DFT results

HoNi2Al5 (Immm) / r2SCAN / volume of the unit cell: 255.4 Å³ / number of atoms in the cell: 16
In2HfSiO7 (Cm) / HSE06 / volume of the unit cell: 298.8 Å³ / number of atoms in the cell: 22 / volume per atom: 13.58 Å³
BiBr5INa2Tl (P1) / PBEsol / volume of the unit cell (10 atoms): 345.3 Å³
Ba2AgCuAl6 (R-3m) / PET-OMat-S (machine-learned potential) / volume of the unit cell (hexagonal axes, 30 atoms): 716.1 Å³
BO4Ta (F-43m) / LDA / volume of the unit cell: 430.2 Å³ / number of formula units Z: 4 / volume per atom: 17.93 Å³
Ag2In2MgSr (P-3m1) / r2SCAN / volume of the unit cell (6 atoms): 149.3 Å³
HgCdTeSe (P4/mmm) / r2SCAN / volume of the unit cell: 103.5 Å³ / number of atoms in the cell: 4
Pb2Cd (I4/mmm) / MACE-MPA-0 (machine-learned potential) / volume of the unit cell (6 atoms): 174.3 Å³ / volume per atom: 29.06 Å³
F6K2NaRh (Cc) / r2SCAN / volume of the unit cell (Z = 4): 624.0 Å³
HfTaSi2C4 (P3m1) / LAK / volume of the unit cell (Z = 1): 103.1 Å³
RaPtTeO6 (P312) / r2SCAN / volume of the unit cell: 144.7 Å³ / number of atoms in the cell: 9
GePd4Si (P4/mmm) / PBEsol / volume of the unit cell (6 atoms): 94.08 Å³
CuGa2Sc (Cmcm) / BEEF-vdW / volume of the unit cell (16 atoms): 264.9 Å³
Pt3Zn5Sn2 (P63mc) / r2SCAN / volume of the unit cell: 343.4 Å³ / number of formula units Z: 2
Ba2MgSn2 (Cmcm) / r2SCAN / volume of the unit cell: 720.2 Å³ / number of formula units Z: 4
GeLiZn (P-6m2) / r2SCAN / volume of the unit cell (Z = 3): 144.5 Å³
BiCsO2 (C2/c) / PBE / volume of the unit cell (Z = 4): 420.1 Å³
BRu3Sc (Pm-3m) / r2SCAN / volume of the unit cell (5 atoms): 68.85 Å³
Bi2F8Zn (C2/m) / r2SCAN / volume of the unit cell: 317.6 Å³ / number of formula units Z: 2
Cd3GeK2P4 (Cm) / r2SCAN / volume of the unit cell (20 atoms): 503.4 Å³
AlGa3S4I4 (Cm) / r2SCAN+D3(BJ) / volume of the unit cell (24 atoms): 708.8 Å³
zinc germanate (Imma) / rigid-ion Morse (force field) / volume of the unit cell: 286.3 Å³ / number of formula units Z: 4
IrPd2Te4 (R-3m) / r2SCAN+rVV10 / volume of the unit cell (hexagonal axes, 21 atoms): 488.7 Å³
BCZr2 (Cmcm) / r2SCAN / volume of the unit cell (Z = 4): 216.0 Å³
m-zirconium oxide / PBEsol / volume of the unit cell: 139.8 Å³ / number of atoms in the cell: 12 / volume per atom: 11.65 Å³
K2LiLuF6 (Fm-3m) / r2SCAN / volume of the unit cell (40 atoms): 572.8 Å³ / volume per atom: 14.32 Å³
cubic CuLaO3 / PBEsol / volume of the unit cell: 55.68 Å³ / number of atoms in the cell: 5
Hf2RuSi2 (Immm) / PBEsol / volume of the unit cell: 160.0 Å³ / number of atoms in the cell: 10
BiN2U2 (I4/mmm) / PET-OMat-S (machine-learned potential) / volume of the unit cell (10 atoms): 192.0 Å³
CdEuGeSe4 (Ama2) / r2SCAN / volume of the unit cell (Z = 4): 770.8 Å³
AsBiRh2Ti2 (P-4m2) / r2SCAN+D3(BJ) / volume of the unit cell (Z = 1): 108.9 Å³ / volume per atom: 18.15 Å³
Rb (Im-3m) / PBEsol / volume of the unit cell (2 atoms): 173.1 Å³